| Crystal | Symmetry | System | Functional | Result |
|---|---|---|---|---|
| CrVMoO7 | P-1 | at 300 K | r2SCAN+U | lattice thermal conductivity within one 100 nm grain (b) 1.8 W/(m K) |
| ZnS | P3m1 | at 300 K | r2SCAN | lattice thermal conductivity within one 100 nm grain (a) 10 W/(m K); lattice thermal conductivity within one 100 nm grain (b) 10 W/(m K); lattice thermal conductivity within one 100 nm grain (c) 7.2 W/(m K) |
| Sr2SbH | P4/nmm | at 300 K | r2SCAN+rVV10 | lattice thermal conductivity within one 100 nm grain (a) 3.9 W/(m K); lattice thermal conductivity within one 100 nm grain (b) 3.9 W/(m K); lattice thermal conductivity within one 100 nm grain (c) 2.4 W/(m K) |
| MgZnS2 | Cm | at 300 K | r2SCAN | lattice thermal conductivity within one 100 nm grain (a) 5.7 W/(m K); lattice thermal conductivity within one 100 nm grain (b) 8.4 W/(m K); lattice thermal conductivity within one 100 nm grain (c) 5.3 W/(m K) |